Simulation summary

| Compound | Space group | System | Functional | Remark | Reciprocal of the direction-averaged inverse hole effective mass [mₑ] |
|---|---|---|---|---|---|
| C7H3ClN2O2 | P-1, no. 2 | +1.5% biaxial strain in the (001) plane | rVV10 | doubtful | 3.831 |
| KHBrI | Pm, no. 6 | - | DFT (r2SCAN) | doubtful | 0.791 |
| Pb2Hg3Te5 | I-4m2, no. 119 | - | TASK | - | 0.578 |
| La2PbZrO6 | R3, no. 146 | - | DFT (PBEsol) | doubtful | 3.389 |